Calculated properties

| Compound | Space group | Method | Result | experimental value |
|---|---|---|---|---|
| Gd5Pb3 | P63/mcm | r²SCAN | isochoric heat capacity (50 K) 127.2 J/(mol K); isochoric heat capacity (100 K) 176.0 J/(mol K); isochoric heat capacity (200 K) 192.8 J/(mol K); isochoric heat capacity (298 K) 196.8 J/(mol K); isochoric heat capacity (600 K) 199.2 J/(mol K); isochoric heat capacity (1000 K) 199.2 J/(mol K) | - |
| FNbO2 | Cc | r²SCAN | isochoric heat capacity (50 K) 13.2 J/(mol K); isochoric heat capacity (100 K) 36.0 J/(mol K); isochoric heat capacity (200 K) 64.8 J/(mol K); isochoric heat capacity (298 K) 78.4 J/(mol K); isochoric heat capacity (600 K) 92.4 J/(mol K); isochoric heat capacity (1000 K) 96.8 J/(mol K) | - |
| Ag2BaGeSSe3 | P1 | r2SCAN+rVV10 | isochoric heat capacity (50 K) 92.8 J/(mol K); isochoric heat capacity (100 K) 145.6 J/(mol K); isochoric heat capacity (200 K) 180.0 J/(mol K); isochoric heat capacity (298 K) 190.4 J/(mol K); isochoric heat capacity (600 K) 196.8 J/(mol K); isochoric heat capacity (1000 K) 198.4 J/(mol K) | - |
| Cu2HgGeSeS3 | Cm | r²SCAN | isochoric heat capacity (50 K) 66.4 J/(mol K); isochoric heat capacity (100 K) 120.8 J/(mol K); isochoric heat capacity (200 K) 169.6 J/(mol K); isochoric heat capacity (298 K) 184.8 J/(mol K); isochoric heat capacity (600 K) 195.2 J/(mol K); isochoric heat capacity (1000 K) 198.4 J/(mol K) | - |
| indium beta-alumina (Al11InO17) | - | r²SCAN | isochoric heat capacity (50 K) 38 J/(mol K); isochoric heat capacity (100 K) 122 J/(mol K); isochoric heat capacity (200 K) 328 J/(mol K); isochoric heat capacity (298 K) 470 J/(mol K); isochoric heat capacity (600 K) 638 J/(mol K); isochoric heat capacity (1000 K) 690 J/(mol K) | - |
| cuspidine (Ca4F2O7Si2) | - | r²SCAN | isochoric heat capacity (50 K) 38 J/(mol K); isochoric heat capacity (100 K) 118 J/(mol K); isochoric heat capacity (200 K) 225 J/(mol K); isochoric heat capacity (298 K) 278 J/(mol K); isochoric heat capacity (600 K) 339 J/(mol K); isochoric heat capacity (1000 K) 360 J/(mol K) | - |
| CaMoO4 | I4_1/amd | r²SCAN | isochoric heat capacity (50 K) 24.0 J/(mol K); isochoric heat capacity (100 K) 58.8 J/(mol K); isochoric heat capacity (200 K) 96.0 J/(mol K); isochoric heat capacity (298 K) 113.4 J/(mol K); isochoric heat capacity (600 K) 136.2 J/(mol K); isochoric heat capacity (1000 K) 144.6 J/(mol K) | CaMoO4 (I41/a): heat capacity 114.2 J/(mol K) (296.43 K) |
| pseudo-scheelite CsO4Re | - | r²SCAN | isochoric heat capacity (50 K) 57.0 J/(mol K); isochoric heat capacity (100 K) 77.4 J/(mol K); isochoric heat capacity (200 K) 101.4 J/(mol K); isochoric heat capacity (298 K) 115.2 J/(mol K); isochoric heat capacity (600 K) 136.2 J/(mol K); isochoric heat capacity (1000 K) 144.0 J/(mol K) | - |
| CsPrTe3Zn | Cmcm | r2SCAN+rVV10 | isochoric heat capacity (50 K) 87.0 J/(mol K); isochoric heat capacity (100 K) 126.6 J/(mol K); isochoric heat capacity (200 K) 143.4 J/(mol K); isochoric heat capacity (298 K) 146.4 J/(mol K); isochoric heat capacity (600 K) 148.8 J/(mol K); isochoric heat capacity (1000 K) 149.4 J/(mol K) | - |
| Ba2YWO6 | C2/m | r2SCAN+U | isochoric heat capacity (50 K) 53 J/(mol K); isochoric heat capacity (100 K) 115 J/(mol K); isochoric heat capacity (200 K) 179 J/(mol K); isochoric heat capacity (298 K) 208 J/(mol K); isochoric heat capacity (600 K) 237 J/(mol K); isochoric heat capacity (1000 K) 245 J/(mol K) | - |
| La2N6SrTa2 | I4/mmm | r²SCAN | isochoric heat capacity (50 K) 53 J/(mol K); isochoric heat capacity (100 K) 117 J/(mol K); isochoric heat capacity (200 K) 187 J/(mol K); isochoric heat capacity (298 K) 221 J/(mol K); isochoric heat capacity (600 K) 257 J/(mol K); isochoric heat capacity (1000 K) 267 J/(mol K) | - |
| NbO5P | Pna2_1 | r²SCAN | isochoric heat capacity (50 K) 17.5 J/(mol K); isochoric heat capacity (100 K) 46.9 J/(mol K); isochoric heat capacity (200 K) 91.0 J/(mol K); isochoric heat capacity (298 K) 116.2 J/(mol K); isochoric heat capacity (600 K) 151.9 J/(mol K); isochoric heat capacity (1000 K) 165.2 J/(mol K) | - |
| wolframite-type MnMoO4 | P2/c | r2SCAN+U | isochoric heat capacity (50 K) 15.0 J/(mol K); isochoric heat capacity (100 K) 45.6 J/(mol K); isochoric heat capacity (200 K) 89.4 J/(mol K); isochoric heat capacity (298 K) 112.2 J/(mol K); isochoric heat capacity (600 K) 137.4 J/(mol K); isochoric heat capacity (1000 K) 145.2 J/(mol K) | MnMoO4 (C2/m): heat capacity 124.1 J/(mol K) (298 K) |
| spinel CdS4Y2 | - | r2SCAN+rVV10 | isochoric heat capacity (50 K) 44.1 J/(mol K); isochoric heat capacity (100 K) 98.7 J/(mol K); isochoric heat capacity (200 K) 147.0 J/(mol K); isochoric heat capacity (298 K) 161.0 J/(mol K); isochoric heat capacity (600 K) 170.8 J/(mol K); isochoric heat capacity (1000 K) 173.6 J/(mol K) | - |
| LaCo2As2 | I4/mmm | r²SCAN | isochoric heat capacity (50 K) 36.0 J/(mol K); isochoric heat capacity (100 K) 79.0 J/(mol K); isochoric heat capacity (200 K) 109.0 J/(mol K); isochoric heat capacity (298 K) 117.5 J/(mol K); isochoric heat capacity (600 K) 123.0 J/(mol K); isochoric heat capacity (1000 K) 124.0 J/(mol K) | - |
| CmCl3 | P63/m | r²SCAN | isochoric heat capacity (50 K) 0.94 k_B per atom; isochoric heat capacity (100 K) 1.98 k_B per atom; isochoric heat capacity (200 K) 2.67 k_B per atom; isochoric heat capacity (298 K) 2.84 k_B per atom; isochoric heat capacity (600 K) 2.96 k_B per atom; isochoric heat capacity (1000 K) 2.98 k_B per atom | - |
| La5Ni6In11 | Cmmm | r²SCAN | isochoric heat capacity (50 K) 251 J/(mol K); isochoric heat capacity (100 K) 431 J/(mol K); isochoric heat capacity (200 K) 515 J/(mol K); isochoric heat capacity (298 K) 532 J/(mol K); isochoric heat capacity (600 K) 546 J/(mol K); isochoric heat capacity (1000 K) 548 J/(mol K) | - |
| anticotunnite Li2O | - | r²SCAN | isochoric heat capacity (50 K) 2.4 J/(mol K); isochoric heat capacity (100 K) 13.5 J/(mol K); isochoric heat capacity (200 K) 38.1 J/(mol K); isochoric heat capacity (298 K) 52.8 J/(mol K); isochoric heat capacity (600 K) 68.1 J/(mol K); isochoric heat capacity (1000 K) 72.3 J/(mol K) | Li2O (Fm-3m): heat capacity 54.18 J/(mol K) (298.15 K) |
| CaCoF6Fe | P4_2nm | r2SCAN+U | isochoric heat capacity (50 K) 37.8 J/(mol K); isochoric heat capacity (100 K) 97.2 J/(mol K); isochoric heat capacity (200 K) 167.4 J/(mol K); isochoric heat capacity (298 K) 194.4 J/(mol K); isochoric heat capacity (600 K) 216.0 J/(mol K); isochoric heat capacity (1000 K) 221.4 J/(mol K) | - |
| Be2(AsO4)(OH)·2H2O | P21/c | r2SCAN+rVV10 | isochoric heat capacity (50 K) 26 J/(mol K); isochoric heat capacity (100 K) 68 J/(mol K); isochoric heat capacity (200 K) 136 J/(mol K); isochoric heat capacity (298 K) 189 J/(mol K); isochoric heat capacity (600 K) 274 J/(mol K); isochoric heat capacity (1000 K) 315 J/(mol K) | - |
| Co3MnO8 | R-3m | r2SCAN+U+rVV10 | isochoric heat capacity (50 K) 16 J/(mol K); isochoric heat capacity (100 K) 49 J/(mol K); isochoric heat capacity (200 K) 139 J/(mol K); isochoric heat capacity (298 K) 202 J/(mol K); isochoric heat capacity (600 K) 269 J/(mol K); isochoric heat capacity (1000 K) 288 J/(mol K) | - |
| Ni4Sb4TiZr2 | I-42m | r²SCAN | isochoric heat capacity (50 K) 62 J/(mol K); isochoric heat capacity (100 K) 163 J/(mol K); isochoric heat capacity (200 K) 236 J/(mol K); isochoric heat capacity (298 K) 256 J/(mol K); isochoric heat capacity (600 K) 270 J/(mol K); isochoric heat capacity (1000 K) 273 J/(mol K) | - |
| AcAsO2Ti | Cmcm | r²SCAN | isochoric heat capacity (50 K) 26.5 J/(mol K); isochoric heat capacity (100 K) 60.5 J/(mol K); isochoric heat capacity (200 K) 95.0 J/(mol K); isochoric heat capacity (298 K) 108.5 J/(mol K); isochoric heat capacity (600 K) 120.0 J/(mol K); isochoric heat capacity (1000 K) 123.0 J/(mol K) | - |
| Mn4P6ON12 | I-43m | r²SCAN | isochoric heat capacity (50 K) 34 J/(mol K); isochoric heat capacity (100 K) 115 J/(mol K); isochoric heat capacity (200 K) 248 J/(mol K); isochoric heat capacity (298 K) 343 J/(mol K); isochoric heat capacity (600 K) 483 J/(mol K); isochoric heat capacity (1000 K) 536 J/(mol K) | - |
| AgFO2 | C222_1 | r²SCAN | isochoric heat capacity (50 K) 32.0 J/(mol K); isochoric heat capacity (100 K) 58.4 J/(mol K); isochoric heat capacity (200 K) 79.6 J/(mol K); isochoric heat capacity (298 K) 86.0 J/(mol K); isochoric heat capacity (600 K) 93.6 J/(mol K); isochoric heat capacity (1000 K) 97.2 J/(mol K) | - |
| LiNaSe | Pnma | r²SCAN | isochoric heat capacity (50 K) 19.2 J/(mol K); isochoric heat capacity (100 K) 42.6 J/(mol K); isochoric heat capacity (200 K) 62.1 J/(mol K); isochoric heat capacity (298 K) 68.4 J/(mol K); isochoric heat capacity (600 K) 73.2 J/(mol K); isochoric heat capacity (1000 K) 74.1 J/(mol K) | - |
| CoGa2Zr6 | P-62m | r²SCAN | isochoric heat capacity (50 K) 72.0 J/(mol K); isochoric heat capacity (100 K) 157.5 J/(mol K); isochoric heat capacity (200 K) 204.3 J/(mol K); isochoric heat capacity (298 K) 215.1 J/(mol K); isochoric heat capacity (600 K) 222.3 J/(mol K); isochoric heat capacity (1000 K) 223.2 J/(mol K) | - |
| L12 IrMn3 | Pm-3m | r²SCAN | isochoric heat capacity (50 K) 22.0 J/(mol K); isochoric heat capacity (100 K) 58.8 J/(mol K); isochoric heat capacity (200 K) 86.0 J/(mol K); isochoric heat capacity (298 K) 93.2 J/(mol K); isochoric heat capacity (600 K) 98.0 J/(mol K); isochoric heat capacity (1000 K) 99.2 J/(mol K) | - |
| CuGaO3SSr2 | P4/nmm | r²SCAN | isochoric heat capacity (50 K) 40.8 J/(mol K); isochoric heat capacity (100 K) 95.2 J/(mol K); isochoric heat capacity (200 K) 150.4 J/(mol K); isochoric heat capacity (298 K) 172.8 J/(mol K); isochoric heat capacity (600 K) 192.0 J/(mol K); isochoric heat capacity (1000 K) 196.8 J/(mol K) | - |
| La4N2S3 | C2/m | r2SCAN+rVV10 | isochoric heat capacity (50 K) 56.7 J/(mol K); isochoric heat capacity (100 K) 123.3 J/(mol K); isochoric heat capacity (200 K) 180.9 J/(mol K); isochoric heat capacity (298 K) 201.6 J/(mol K); isochoric heat capacity (600 K) 217.8 J/(mol K); isochoric heat capacity (1000 K) 222.3 J/(mol K) | - |
| AgO | P2_1/c | r²SCAN | isochoric heat capacity (50 K) 13.0 J/(mol K); isochoric heat capacity (100 K) 22.6 J/(mol K); isochoric heat capacity (200 K) 35.4 J/(mol K); isochoric heat capacity (298 K) 41.6 J/(mol K); isochoric heat capacity (600 K) 47.4 J/(mol K); isochoric heat capacity (1000 K) 49.0 J/(mol K) | heat capacity 44 J/(mol K) (298 K) |
| BBa2Cl17Zr6 | I4/m | r2SCAN+rVV10 | isochoric heat capacity (50 K) 179 J/(mol K); isochoric heat capacity (100 K) 377 J/(mol K); isochoric heat capacity (200 K) 541 J/(mol K); isochoric heat capacity (298 K) 593 J/(mol K); isochoric heat capacity (600 K) 632 J/(mol K); isochoric heat capacity (1000 K) 642 J/(mol K) | - |